Computed values

BaYCuSe3 [No. 63], vacancy on the barium sublattice
functional: r²SCAN+rVV10 with HSE06 band edges
remark: further charges may be stable
unpaired electron number in the q = -1 state: 1
unpaired electron number in the q = -2 state: 0.00

Ru2PtGa3 [Cmmm]
functional: r2SCAN
shear modulus: 93.9 GPa
elastic modulus: 246 GPa
lateral contraction ratio ν: 0.31
ρ: 12.2 g/cm³
B: 218 GPa
universal anisotropy index (5G_V/GR + KV/KR − 6): 0.10

magnesium fluoride (101) deposited on platinum tetrafluoride (100), fit 2
functional: r²SCAN+rVV10
interface separation energy: 1.55 J/m^2
minimum atom–atom distance between film and substrate: 1.99 angstrom
interfacial dipole: -3.22 eV

Tl2ZrSe3 [No. 11]
functional: r²SCAN+rVV10 shifted to the HSE06 gap
refractive index at 589 nm at 3° to the c axis: 3.52
refractive index for 589 nm light polarised parallel to the b-axis: 3.98
589 nm index of refraction with vibration direction approximately normal to (100): 4.03

HP2-SiS2 [P21/c], interstitial Si, in the growth that favours it most
functional: r²SCAN with HSE06 band edges
defect formation energy ΔHD,q (q = -2, EF = EV): 9.22 eV

YZrRu2 [P4/mmm], (113) surface
functional: r2SCAN
work function: 3.38 eV

Ba2Sr2MnFeWSbO12 [P42]
functional: r2SCAN
ρ: 6.58 g/cm³
energy relative to competing phases: 70 meV per atom
cohesion energy: 5.53 eV/atom

ordered GaP0.625As0.375 [No. 160], neutral vacancy on the phosphorus sublattice (site 2 of 5), supercell size: 48 atoms, reference: pure elements
functional: LDA
remark: doubtful: it includes the strain energy of another functional's geometry
E_form: 3.67 eV